First-principles data

CuAg2Co3 [C2/m, monoclinic] / GGA-PBEsol / volume of the unit cell 153.6 Å³ / number of formula units Z 2
Ta2MgBaO6 [R3, rhombohedral] / r²SCAN / volume of the conventional unit cell (hexagonal axes) 381.3 Å³ / number of atoms in the cell 30
K3(B12H12)Cl [R-3m] / r²SCAN / volume of the unit cell (hexagonal axes) 929.9 Å³ / number of atoms in the cell 84
MoHfCN [P3m1, trigonal] / MACE-MPA-0 (machine-learned potential) / conventional cell volume (Z = 1) 45.37 Å³ / volume per atom 11.34 Å³
Al6N3PAs2 [P31m, trigonal] / r²SCAN / unit cell volume 187.3 Å³ / number of formula units Z 1
ReTiK2O6 [Fm-3m, cubic] / GGA-PBE / unit-cell volume 484.0 Å³ / number of formula units Z 4
Pd2Au5AgHg [P1] / r²SCAN / cell volume V 155.5 Å³ / number of formula units Z 1
Ta8YLu7O32 [C2, monoclinic] / r2SCANh / unit cell volume (96 atoms) 1141 Å³
In4PN3 [P-43m, cubic] / GGA-PBEsol / unit cell volume (8 atoms) 141.5 Å³
Pb3Cd3Y2 [Pmmm, orthorhombic] / r²SCAN / unit cell volume 205.4 Å³ / number of atoms in the cell 8 / volume per atom 25.68 Å³
HgPbBaO2Br2 [Cm, monoclinic] / GGA-PBEsol / unit cell volume 339.5 Å³ / number of atoms in the cell 14
La3Nd2Sn4 [P21/c] / r2SCAN+rVV10 / conventional cell volume 1158 Å³ / number of atoms in the cell 36 / volume per atom 32.17 Å³
RhRuZr4 [P4/mmm, tetragonal] / HSE / cell volume (6 atoms) 114.0 Å³ / volume per atom 19.00 Å³
Lu3C2 [P-3m1] / rev-vdW-DF2 / unit-cell volume (Z = 1) 92.67 Å³
Cd2SeTe [R-3m] / PET-OMat-S (machine-learned potential) / unit cell volume (hexagonal axes, 12 atoms) 315.2 Å³ / volume per atom 26.27 Å³
Ga2BaTe4 [P4/nbm, tetragonal] / HSE / unit cell volume 499.5 Å³ / number of formula units Z 2 / volume per atom 35.68 Å³